Simulation summary

Within r2SCAN+U, a random solid solution of Ni1.5Zn1.5V2O8 in Cmce is found to have a mean magnitude of ms(Ni) inside atomic spheres of 1.68 μB.
Within r2SCAN+rVV10, a random alloy of Ti3Te3Se in C2/m is found to have a mean magnitude of ms(Ti) inside atomic spheres of 0.79 μB.
A random solid solution of GdGaxSc1−xO3 (x = 0.75) in Pnma was studied in r²SCAN, where its mean magnitude of ms(Gd) inside atomic spheres equals 6.86 μB.
A random solid solution of Sr2V0.267Fe0.733O4 in I4/mmm was studied in r2SCAN+U, where its mean magnitude of ms(Fe) inside atomic spheres equals 3.61 μB, its mean magnitude of ms(V) inside atomic spheres equals 0.05 μB and its mean magnitude of ms(O) inside atomic spheres equals 0.06 μB.
A random solid solution of CaxY1−xMn2Ge2 (x = 0.25) in I4/mmm was studied in r²SCAN, where its mean magnitude of ms(Mn) inside atomic spheres equals 3.55 μB.
Within r²SCAN, a random alloy of YMo0.75Mn0.25B4 in Pbam is found to have a mean magnitude of ms(Mn) inside atomic spheres of 1.70 μB and a mean magnitude of ms(Mo) inside atomic spheres of 0.12 μB.
Within r²SCAN, a random solid solution of ZrIrxMn1−xGe (x = 0.75) in Pnma is found to have a mean magnitude of ms(Zr) inside atomic spheres of 0.06 μB and a mean magnitude of ms(Mn) inside atomic spheres of 3.36 μB.